r2SCAN gives tetragonal YC2 (I4/mmm) (at 600 K) a v_median of heat carriers along the axis of smallest κ of 2.2 km s⁻¹.
r2SCAN+rVV10 gives orthorhombic Ga2BaTe2S2 (Cccm, no. 66) (temp. 300 K) a median speed of heat-carrying phonons along the highest-κ direction of 1.5 km s⁻¹ and a median lifetime of heat-carrying phonons along the direction of highest thermal conductivity of 7.4 ps.
r2SCAN+U+rVV10 predicts that VBr3 (P-1) (at 600 K) has a v_median of heat carriers along the axis of smallest κ of 1.1 km s⁻¹ and a median phonon lifetime (heat-carrying modes, minimum-κ direction) of 6.4 ps.
r2SCAN+rVV10 predicts that IrTe6Br3 (R-3c) (at 300 K) has a median speed of heat-carrying phonons along the highest-κ direction of 1.3 km s⁻¹ and a median lifetime of heat-carrying phonons along the direction of highest thermal conductivity of 5.7 ps.
r2SCAN predicts that AgAsSeO6 (P312) (at 600 K) has a median speed of heat-carrying phonons along the highest-κ direction of 2.5 km s⁻¹ and a median lifetime of heat-carrying phonons along the direction of highest thermal conductivity of 1.0 ps.
r2SCAN predicts that rhombohedral Zr3Rb2OF12 (R-3m, no. 166) (temp. 300 K) has a v_median of heat carriers along the axis of smallest κ of 1.5 km s⁻¹ and a median phonon lifetime (heat-carrying modes, minimum-κ direction) of 10 ps.
r2SCAN+rVV10 gives CoCrS2 (P-4m2) (at 600 K) a v_median of heat carriers along the axis of smallest κ of 1.1 km s⁻¹ and a median phonon lifetime (heat-carrying modes, minimum-κ direction) of 23 ps.
r2SCAN+rVV10 gives AgIn5Se8 (P-42m) (at 600 K) a v_median of heat carriers along the axis of smallest κ of 1.1 km s⁻¹ and a median phonon lifetime (heat-carrying modes, minimum-κ direction) of 28 ps.
r2SCAN predicts that monoclinic AuAsO4 (C2/c, no. 15) (temp. 300 K) has a median speed of heat-carrying phonons along the highest-κ direction of 2.0 km s⁻¹ and a median lifetime of heat-carrying phonons along the direction of highest thermal conductivity of 27 ps.
r2SCAN+U+rVV10 gives vivianite-type Ni3(PO4)2·8H2O (temp. 300 K) a v_median of heat carriers along the axis of smallest κ of 1.8 km s⁻¹ and a median phonon lifetime (heat-carrying modes, minimum-κ direction) of 13 ps.
r2SCAN+rVV10 gives orthorhombic AlInBa2Te5 (Cmc21, no. 36) (temp. 300 K) a median speed of heat-carrying phonons along the highest-κ direction of 1.1 km s⁻¹ and a median lifetime of heat-carrying phonons along the direction of highest thermal conductivity of 4.0 ps.
r2SCAN gives BiTiSbO6 (P-31c) (at 300 K) a median group velocity v_g of the heat carriers of 2.0 km s⁻¹.